Calculated properties

Formula, Symmetry, Theory, Result
NbMnRuGa intermetallic, F-43m, MACE-MPA-0 (machine-learned potential), conventional cell volume (Z = 4) 232.2 Å³; volume per atom 14.51 Å³
zinc platinum fluoride ZnPtF6, R-3, PET-OMAD-S (machine-learned potential), "volume of the conventional unit cell (hexagonal axes, Z = 3) 300.1 Å³"
zirconium titanium sulfide Zr4TiS5, C2/m, r2SCAN meta-GGA, unit cell volume 383.4 Å³; number of formula units Z 2
Sc3Ag2 intermetallic, I4/mmm, HISS, unit cell volume (Z = 2) 215.2 Å³